PET-MAD-S 1.6 (machine-learned potential) predicts that Li2CuPS4 [Pc] has a cell volume per atom of 18.7 Å^3/atom.
r2SCAN meta-GGA gives Mn2CoZn [P4/mmm] a cell volume per atom of 13.0 Å^3/atom.
r2SCAN meta-GGA gives YIrBi [#189] a cell volume per atom of 22.4 Å^3/atom.
r2SCAN meta-GGA gives TlClO3 [#160] a cell volume per atom of 17.1 Å^3/atom.